Within r²SCAN, Sn2Ge2SPoTe2 (Cmm2) ((2+2) SL) is found to have a mean distance from Sn to its nearest neighbour of 2.796 Å.